Computed values

When Be2Ge2P3Sb (space group C2) is calculated with r2SCAN, the cell volume is 308.2 Å³, the number of formula units Z is 2 and the volume per atom is 19.26 Å³.

When CrCu2O4 (space group C2/c) is calculated with vdW-DF-cx (remark: doubtful), the conventional cell volume is 285.7 Å³, the number of formula units Z is 4 and the volume per atom is 10.20 Å³.

We ran PBE on F4KY (space group I41/amd) and found that its unit cell volume (24 atoms) is 372.2 Å³ and its volume per atom is 15.51 Å³.

When PbGe3SSe3 (space group Cm) is calculated with WC, the unit-cell volume (Z = 2) is 366.0 Å³.